Computed values

Crystal	System	Theory	Interlayer binding energy Eb of the two sheets [J m-2]
LuOBr	ultrathin sheet, bilayer, parallel stacking, Br over Br	rVV10	0.212